Calculated properties

| Formula | Symmetry | Theory | Remark | Result |
|---|---|---|---|---|
| Pt1 Rh1 Si2 Ti2 | P-6m2 | r2SCAN | - | lowest zone-center optical phonon frequency (negative if imaginary) 42.65 cm^-1 |
| Al5 Co1 Ni4 | P4/mmm | PBEsol | - | lowest zone-center optical phonon frequency (negative if imaginary) 102.2 cm^-1; ρph(300 K) in the ab plane 7.655 micro-ohm cm; c-axis resistivity due to electron-phonon scattering at 300 K 8.226 micro-ohm cm; total EPC strength λ 0.237; conduction-electron mean free path at 300 K 16.65 nm |
| Ti4SiSn | C2/m | PET-OMAD-S (machine-learned potential) | - | lowest zone-center optical phonon frequency (negative if imaginary) 137.3 cm^-1 |
| BaSrLaRuO6 | R3 | PBEsol | not the ground state | lowest zone-center optical phonon frequency (negative if imaginary) 85.84 cm^-1 |